First-principles data

Task: estimate the r2SCAN+rVV10 result for Th₂Sb₂AsS [P2₁/m, monoclinic].
Answer: cell volume V (Z = 2) 308.4 Å³

Task: estimate the PBE result for BaSrTi₂O₆ [R3m, rhombohedral].
Answer: cell volume V (hexagonal axes, 30 atoms) 388.0 Å³ and volume per atom 12.93 Å³

Q: What does r2SCAN give for CdHgZn₂Se₄ [Amm2, orthorhombic]?
A: The unit cell volume is 412.4 Å³, the number of formula units Z is 2 and the volume per atom is 25.78 Å³.

Task: estimate the r2SCAN+D3 result for Cs₂Sb [Pnma, orthorhombic].
Answer: unit-cell volume (Z = 8) 1148 Å³